Simulation summary

Formula  Space group  Method  Result
sulvanite-type Cu3TaTe4  -  r²SCAN+rVV10  second-order elastic constant C11 69.8 GPa; second-order elastic constant C12 22.2 GPa; second-order elastic constant C44 25.8 GPa
YAgW2O8  P2/c  r²SCAN  second-order elastic constant C44 26.1 GPa; second-order elastic constant C55 43.7 GPa; second-order elastic constant C66 46.9 GPa; second-order elastic constant C15 -7.2 GPa; second-order elastic constant C25 33.4 GPa; second-order elastic constant C35 14.0 GPa
BaCu2Te2Se6  P-1  r²SCAN+rVV10  second-order elastic constant C11 41.9 GPa; second-order elastic constant C12 17.6 GPa; second-order elastic constant C13 22.2 GPa; second-order elastic constant C22 30.2 GPa; second-order elastic constant C23 12.3 GPa; second-order elastic constant C33 43.6 GPa
YTiRuSi2  No. 119  r²SCAN  second-order elastic constant C11 198 GPa; second-order elastic constant C12 131 GPa; second-order elastic constant C13 95.5 GPa; second-order elastic constant C33 267 GPa; second-order elastic constant C44 70.3 GPa; second-order elastic constant C66 60.7 GPa
PtNb8S20  No. 12  r²SCAN+rVV10  second-order elastic constant C44 26.8 GPa; second-order elastic constant C55 24.8 GPa; second-order elastic constant C66 14.7 GPa; second-order elastic constant C15 -17.5 GPa; second-order elastic constant C25 -8.2 GPa; second-order elastic constant C35 -12.9 GPa
Ta4CoP  No. 97  r²SCAN  second-order elastic constant C11 431 GPa; second-order elastic constant C12 164 GPa; second-order elastic constant C13 147 GPa; second-order elastic constant C33 437 GPa; second-order elastic constant C44 143 GPa; second-order elastic constant C66 148 GPa
SrY5Te6  No. 12  r²SCAN+rVV10  second-order elastic constant C46 27.1 GPa
Li2GeO3  No. 36  r²SCAN  second-order elastic constant C44 55.9 GPa; second-order elastic constant C55 46.6 GPa; second-order elastic constant C66 37.8 GPa
La3SiN  No. 62  r²SCAN+rVV10  second-order elastic constant C44 25.9 GPa; second-order elastic constant C55 25.0 GPa; second-order elastic constant C66 28.9 GPa
Sr5TaN5  No. 57  r²SCAN  second-order elastic constant C44 41.0 GPa; second-order elastic constant C55 40.8 GPa; second-order elastic constant C66 23.7 GPa
CsBeCl3  No. 12  r²SCAN+rVV10  second-order elastic constant C11 23.2 GPa; second-order elastic constant C12 12.6 GPa; second-order elastic constant C13 9.8 GPa; second-order elastic constant C22 30.9 GPa; second-order elastic constant C23 14.5 GPa; second-order elastic constant C33 23.1 GPa
Ag2CuF4  No. 12  r²SCAN  second-order elastic constant C11 107 GPa; second-order elastic constant C12 50.8 GPa; second-order elastic constant C13 92.2 GPa; second-order elastic constant C22 64.0 GPa; second-order elastic constant C23 46.7 GPa; second-order elastic constant C33 221 GPa